Simulation summary

Task: estimate the WC result for AgMgSr2 (P2_1/m, No. 11).
Answer: formation energy -0.18 eV atom⁻¹

Q: What does r2SCAN+U+rVV10 give for RbCo2ScBr8 (C2/m)?
A: The formation energy is -1.26 eV atom⁻¹.